{"formula": "Mn2F7", "sg": "P-1", "xc": "r²SCAN+U+rVV10 shifted to the HSE06 gap", "optical absorption edge at 1 μm⁻¹ (direct transitions only) [eV]": 4.23, "calculated offset of the absorption onset above the band gap [eV]": 0.01, "optical absorption edge at 10 μm⁻¹ (direct transitions only) [eV]": 4.26, "α_dir(589 nm) [per μm]": 0.00, "ideal solar cell efficiency for a 0.5 μm thick absorber with direct absorption only [%]": 0.0}
{"formula": "Rb3LaF6", "sg": "#12", "xc": "r²SCAN shifted to the HSE06 gap", "optical absorption edge at 1 μm⁻¹ (direct transitions only) [eV]": 8.26, "calculated offset of the absorption onset above the band gap [eV]": 0.45, "optical absorption edge at 10 μm⁻¹ (direct transitions only) [eV]": 9.22, "α_dir(589 nm) [per μm]": 0.00, "ideal solar cell efficiency for a 0.5 μm thick absorber with direct absorption only [%]": 0.0}
{"formula": "RbTlIBr", "sg": "#123", "xc": "r²SCAN shifted to the HSE06 gap + SOC", "optical absorption edge at 1 μm⁻¹ (direct transitions only) [eV]": 2.83, "calculated offset of the absorption onset above the band gap [eV]": 0.05, "optical absorption edge at 10 μm⁻¹ (direct transitions only) [eV]": 3.49, "α_dir(589 nm) [per μm]": 0.00, "ideal solar cell efficiency for a 0.5 μm thick absorber with direct absorption only [%]": 6.5}
{"formula": "K2SrBr2Cl2", "sg": "#12", "xc": "r²SCAN+rVV10 shifted to the HSE06 gap", "optical absorption edge at 1 μm⁻¹ (direct transitions only) [eV]": 5.81, "calculated offset of the absorption onset above the band gap [eV]": 0.12, "optical absorption edge at 10 μm⁻¹ (direct transitions only) [eV]": 6.77, "α_dir(589 nm) [per μm]": 0.00, "ideal solar cell efficiency for a 0.5 μm thick absorber with direct absorption only [%]": 0.0}